MgLuAlO4 (Imma)
functional: r²SCAN+D3(BJ)
unit cell volume: 319.3 Å³
number of formula units Z: 4

YRhTe (F-43m)
functional: vdW-DF3-opt1
unit cell volume (Z = 4): 271.7 Å³

bismuthyl nitrate (#54)
functional: r²SCAN+D4
unit cell volume: 295.9 Å³
number of formula units Z: 4
volume per atom: 12.33 Å³

Zn<sub>2</sub>P<sub>2</sub>SeS<sub>5</sub> (#2)
functional: HSE06+D3
unit cell volume (20 atoms): 386.8 Å³
volume per atom: 19.34 Å³

pseudobrookite-type Sc<sub>2</sub>TiO<sub>5</sub>
functional: r²SCANh
unit cell volume (Z = 4): 397.1 Å³

NaIrF5 (C2/c)
functional: DFT (r2SCAN)
unit cell volume (28 atoms): 411.3 Å³
volume per atom: 14.69 Å³

InGaTe<sub>3</sub> (#12)
functional: DFT-PBEsol
unit cell volume (20 atoms): 611.2 Å³

Mo2SiGe3 (C2)
functional: DFT (r2SCAN)
unit cell volume: 177.0 Å³
number of formula units Z: 2